First-principles data

compound	space group	theory	remark	result
rhombohedral Ir1 Nd1 Os3 Sb12	R-3	r2SCAN	4f moments left out	total spin moment per formula unit 0.00 μB
trigonal Cu1 Ni1 Rh4	P3m1	r2SCAN	another spin order may be lower	net magnetic moment per f.u. 3.94 μB
hexagonal Ge3 O9 Ti1 Tl2	P63/m	r2SCANh	-	total magnetic moment 0.00 μB/formula unit
IrSiAs	Pmn21	r2SCAN	-	total magnetic moment 0.00 μB per formula unit
cubic iron(II,III) oxide	-	rSCAN	-	net magnetic moment 3.99 μB/formula unit
orthorhombic Co1 Fe2 Se4	Pban	r2SCAN	-	magnetic moment 0.00 μB/formula unit
rhombohedral Be2 Cl8 Cs1 V1	R-3	r2SCAN+U+rVV10	-	total magnetic moment 2.00 μB per formula unit
rhombohedral Co1 Ni1 Pt2	R-3m	HSE06	another spin order may be lower	total spin moment 3.63 μB/formula unit
cubic Co2 Nb1 Si1	Fm-3m	SCAN	-	magnetic moment 2.92 μB/formula unit
Ag16CdBe7Ge8S32	I-4	r2SCANh	-	total magnetic moment 0.00 μB per formula unit
cubic Mn1 Pb1	P213	HSE06	another spin order may be lower	net magnetic moment 4.27 μB per formula unit
rhombohedral Fe6 Mo1 Ti2	R-3m	PBEsol	the magnetic order is undecided	net magnetic moment 0.00 μB per formula unit
hexagonal Cu1 Re2	P63/mmc	PBE	-	total magnetic moment 0.00 μB/formula unit
HgBO2	P-1	r2SCAN+rVV10	-	total magnetic moment per formula unit 0.00 μB
BaCaIr2O8	C2	PBEsol	another spin order may be lower	magnetic moment 2.00 μB per formula unit
CsCl-type CoSi	Pm-3m	PBEsol	-	magnetic moment per formula unit 0.44 μB
Rb2Ni9In7	P-3m1	r2SCAN+rVV10	the magnetic order is undecided	net moment per formula unit 2.59 μB
tetragonal Er1 Na1 O2	I41/amd	r2SCAN	another spin order may be lower	total magnetic moment per formula unit 3.0 μB
Cu3Au-type La3In	Pm-3m	PBEsol	-	magnetic moment per formula unit 0.00 μB
monoclinic Ba1 In1 K1 P2	C2/m	r2SCAN+rVV10	-	magnetic moment 0.00 μB per formula unit
orthorhombic Ba2 Ge1 Se4	Ama2	r2SCAN+rVV10	-	magnetic moment 0.00 μB per formula unit
tetragonal Br1 Cl1 Cu1 H4 O4 Pb2	P4mm	PBEsol	another spin order may be lower	total magnetic moment per formula unit 1.00 μB
hexagonal Au2 Mg1 Si2 Ti1	P-6m2	PBEsol	-	magnetic moment 0.17 μB per formula unit
orthorhombic Al2 Sn2 Sr3	Immm	PBE	-	magnetic moment 0.00 μB per formula unit